compound  symmetry  functional  remark  energy relative to the ordered Cmmm structure [meV per atom]
Ga2SbAs  Imm2  PBEsol+D3  doubtful: it includes the strain energy of another functional's geometry  14.54
Na2PbI4  P2/m  PET-OMat-S (machine-learned potential)  -  39.20